Within HSE06, CeGeAsO6 (P312) (remark: the magnetic order is undecided) is found to have a magnetic moment of 1.00 μB per formula unit. Within PBE, Er2Si2O7 (C2/m) (remark: 4f moments left out) is found to have a total spin moment of 0.00 μB per formula unit. CeB2C (R-3m) was studied in r2SCAN, where its total magnetic moment equals 0.00 μB/formula unit. Within r2SCAN+rVV10, HfWO5 (Pnma) is found to have a total spin moment per formula unit of 0.00 μB. AgCu2GeF8 (P-1) was studied in r2SCAN, where its net moment per formula unit equals 1.00 μB. HfMo2 (Fd-3m) was studied in r2SCAN+D4, where its total magnetic moment equals 0.00 μB per formula unit. scheelite-type BaMoO4 (I41/a) was studied in HSE06, where its net moment per formula unit equals 0.00 μB. Within PBE, MnAuCoNi5 (Pmmm) (remark: another spin order may be lower) is found to have a total magnetic moment of 7.48 μB/formula unit.